We ran HSE06 on Rb2AgCuF6 (space group Fm-3m) and found that its calculated least direct gap is 1.51 eV. We ran r2SCAN on orthorhombic CeAcVN4 (space group Cmcm) and found that its electrons per atom (filled shells, Ac 5f) is 0.4, its band centre from the Fermi level (filled shells, Ac 5f) is -2.55 eV, its electrons per atom (filled shells, V 3d) is 3.1, its band centre from the Fermi level (filled shells, V 3d) is -3.72 eV, its electrons per atom (filled shells, N 2p) is 3.9 and its band centre from the Fermi level (filled shells, N 2p) is -2.65 eV. When Zr3NbAl2C2 (space group P3m1) is calculated with r2SCAN, the unscreened plasma energy of free electrons is 3.26 eV, the least unscreened plasma energy over polarisations is 2.53 eV, the lowest plasmon is 17.30 eV, the sunlight absorbed by an opaque piece is 49 %, the daylight through a 10 nm film is 29 % and the width of hyperbolic range is 0.00 eV. When TlRe3S4Cl2 (space group P-1) is calculated with r²SCAN+rVV10, the volume is 22.4 Å³/atom.